We ran r²SCAN+rVV10 on Rb₂NbBr₆ (I4/mmm) and found that its main component V_zz of the EFG tensor at Rb is -0.78 ×10²¹ V/m², its EFG asymmetry parameter η at the Rb site is 0.00, its absolute value of the nuclear quadrupole coupling constant of rubidium is 2.52 MHz, its Rb NQR frequency ν_NQR (highest line) is 1.26 MHz, its main component V_zz of the EFG tensor at Nb is 11.1 ×10²¹ V/m² and its EFG asymmetry parameter η at the Nb site is 0.00.

When Ge₃Si (Pmma) (under biaxial strain of +3% in the (010) plane) is calculated with r2SCAN, the frequency of the lowest Γ-point optical mode (negative values denote imaginary frequencies) is 75.47 1/cm.

We ran r2SCAN on MoMnFeAl (P4mm) ((100) biaxial strain, ε_∥ = +3.6%, ε_⊥ = 0) and found that its frequency of the lowest Γ-point optical mode (negative values denote imaginary frequencies) is 121.7 1/cm.

When La₂Co₄SiGe₃ (Amm2) is calculated with PBEsol (remark: doubtful: it relaxed to a cell whose proportions differ from the given one's by over 8%), the ΔE_f is -0.67 eV/atom.

We ran HSE06+SOC on the junction between SiGe (Ge fraction 0.65625) and SiSn (Sn fraction 0.125) (substrate: Si₀.₂₅Ge₀.₇₅(001)) and found that its conduction band lineup (Si₀.₈₇₅Sn₀.₁₂₅ measured from Si₀.₃₄₃₇₅Ge₀.₆₅₆₂₅) is -0.310 eV, its valence band lineup (Si₀.₃₄₃₇₅Ge₀.₆₅₆₂₅ measured from Si₀.₈₇₅Sn₀.₁₂₅) is 0.192 eV, its computed band gap of Si₀.₃₄₃₇₅Ge₀.₆₅₆₂₅ is 0.886 eV and its computed band gap of Si₀.₈₇₅Sn₀.₁₂₅ is 0.768 eV.

We ran r²SCAN+rVV10 with HSE06 band edges on hexagonal Ti(0001) on top of InSe(0001) [P-6m2] (remark: this method failed a lab check: a barrier's change between two metals on one substrate) and found that its Schottky barrier height for electrons is 0.64 eV and its Schottky barrier height for holes is 0.46 eV.

When Na₂RuONBr₅ (Pnma) is calculated with G0W0 with spin-orbit coupling, the computed bandgap is 3.65 eV.

When Y₂PdAuAl₄ (Amm2) is calculated with r2SCAN (remark: metallic, and in good metals electrons carry most of the heat), the electronic contribution to the thermal conductivity at 300 K (Wiedemann–Franz law) is 29 W/(m·K), the bulk-to-shear modulus ratio is 1.62, the longitudinal speed of sound is 5.39 km/s, the transverse acoustic velocity is 3.14 km/s, the Debye sound velocity v_D is 3.48 km/s, the T_Debye is 387 K and the lower limit of lattice thermal conductivity is 0.91 W/(m·K).

We ran r2SCAN on TmY2N3 (P-3m1) and found that its average electron effective mass is 0.22 mₑ.

We ran r2SCAN on TiAu₂ (I4/mmm) (under biaxial strain of -1.2% in the (100) plane) and found that its frequency of the lowest Γ-point optical mode (negative values denote imaginary frequencies) is 114.3 1/cm.

We ran r²SCAN+rVV10 on Ag₂MgGeSe₄ (I-4) and found that its bulk-to-shear modulus ratio is 4.37, its longitudinal speed of sound is 3.66 km/s, its transverse acoustic velocity is 1.53 km/s, its Debye sound velocity v_D is 1.73 km/s, its T_Debye is 176 K and its lower limit of lattice thermal conductivity is 0.43 W/(m·K).

When Sc4AgGa12 (Im-3m) is calculated with r2SCAN, the bulk modulus B is 86 GPa.